[DFT-r2SCAN] Rb2Mg(SeO3)2 (R-3m): convex hull distance ΔE_hull = 0.0 meV/atom, E_coh = 4.01 eV atom⁻¹, density ρ = 4.27 g/cm^3
[r²SCAN+rVV10] TlPaCl6 (C2/m): convex hull distance ΔE_hull = 0.0 meV/atom, E_coh = 4.10 eV atom⁻¹, density ρ = 4.45 g/cm^3, SOC-corrected formation energy = -1.949 eV atom⁻¹
[r²SCAN+rVV10] C6H4CrErNO6 (P212121) (remark: 4f levels left out): convex hull distance ΔE_hull = 270 meV/atom, density ρ = 3.16 g/cm^3
[r²SCAN+rVV10] K5AgO2S (P4/mmm): convex hull distance ΔE_hull = 33 meV/atom, E_coh = 2.99 eV atom⁻¹, density ρ = 2.51 g/cm^3
[r²SCAN+U] LaFe4Cm3O12 (Pm): convex hull distance ΔE_hull = 3 meV/atom, density ρ = 9.00 g/cm^3, M_tot = 7 μB per formula unit, SOC-corrected formation energy = -2.736 eV atom⁻¹
[r²SCAN+rVV10] KAgHfTe3 (P21/m): convex hull distance ΔE_hull = 0.0 meV/atom, E_coh = 3.95 eV atom⁻¹, density ρ = 6.47 g/cm^3, SOC-corrected formation energy = -0.897 eV atom⁻¹
[DFT-r2SCAN] Cs3YF7 (Cm): convex hull distance ΔE_hull = 25 meV/atom, E_coh = 4.37 eV atom⁻¹, density ρ = 4.13 g/cm^3
[DFT-r2SCAN] AcPaSi2O8 (I-4m2): convex hull distance ΔE_hull = 75 meV/atom, E_coh = 6.91 eV atom⁻¹, density ρ = 6.54 g/cm^3, SOC-corrected formation energy = -3.418 eV atom⁻¹
[r²SCAN+rVV10] Cs2TiP2 (Ibam): convex hull distance ΔE_hull = 0.0 meV/atom, E_coh = 3.55 eV atom⁻¹, density ρ = 3.63 g/cm^3
[r²SCAN+rVV10] DyI2Cl (C2/m) (remark: 4f levels left out): convex hull distance ΔE_hull = 29 meV/atom, density ρ = 4.73 g/cm^3, SOC-corrected formation energy = -1.937 eV atom⁻¹
[r²SCAN+U] Gd6PuO12 (R-3): convex hull distance ΔE_hull = 0.0 meV/atom, density ρ = 8.27 g/cm^3
[r²SCAN+U] YCo3O6 (C2/m): convex hull distance ΔE_hull = 20 meV/atom, density ρ = 5.57 g/cm^3
[r²SCAN+U] Li4BiCoO6 (C2): convex hull distance ΔE_hull = 2 meV/atom, density ρ = 5.77 g/cm^3, SOC-corrected formation energy = -1.693 eV atom⁻¹
[DFT-r2SCAN] Na2MnGaS4 (I-4): convex hull distance ΔE_hull = 60 meV/atom, E_coh = 3.59 eV atom⁻¹, density ρ = 2.87 g/cm^3
[DFT-r2SCAN] K2F13 (P-1): convex hull distance ΔE_hull = 50 meV/atom, E_coh = 1.69 eV atom⁻¹, density ρ = 2.25 g/cm^3
[r²SCAN+U+rVV10] NH4Fe3(SO4)2(OH)6 (C2): convex hull distance ΔE_hull = 2 meV/atom, density ρ = 2.99 g/cm^3 [experiment: NH4Fe3(SO4)2(OH)6 (ammoniojarosite, R-3m): density = 3.028 g/cm³ (printed as relative density)]
[r²SCAN+rVV10] C10H10Cl6OZr (P-1): convex hull distance ΔE_hull = 117 meV/atom, E_coh = 4.74 eV atom⁻¹, density ρ = 1.94 g/cm^3
[r²SCAN+rVV10] C4H14Ga2N2Se5 (C2/c): convex hull distance ΔE_hull = 8 meV/atom, E_coh = 3.77 eV atom⁻¹, density ρ = 2.97 g/cm^3
[r²SCAN+rVV10] Mg2CdSnCl8 (P2/m): convex hull distance ΔE_hull = 57 meV/atom, E_coh = 3.30 eV atom⁻¹, density ρ = 3.23 g/cm^3, SOC-corrected formation energy = -1.716 eV atom⁻¹
[DFT-r2SCAN] CdAl2B28 (P1): convex hull distance ΔE_hull = 0.0 meV/atom, E_coh = 5.90 eV atom⁻¹, density ρ = 3.17 g/cm^3
[DFT-r2SCAN] AgCuHg2F8 (P-1): convex hull distance ΔE_hull = 35 meV/atom, E_coh = 2.80 eV atom⁻¹, density ρ = 7.27 g/cm^3, SOC-corrected formation energy = -1.559 eV atom⁻¹
[DFT-r2SCAN] Cs3Ac3PuO8 (R-3m): convex hull distance ΔE_hull = 29 meV/atom, E_coh = 5.45 eV atom⁻¹, density ρ = 6.88 g/cm^3, SOC-corrected formation energy = -2.882 eV atom⁻¹
[r²SCAN+rVV10] PuBr4 (C2/c): convex hull distance ΔE_hull = 44 meV/atom, E_coh = 3.47 eV atom⁻¹, density ρ = 5.35 g/cm^3, SOC-corrected formation energy = -1.562 eV atom⁻¹
[DFT-r2SCAN] orthorhombic perovskite GdRuO3: convex hull distance ΔE_hull = 65 meV/atom, E_coh = 6.15 eV atom⁻¹, density ρ = 8.69 g/cm^3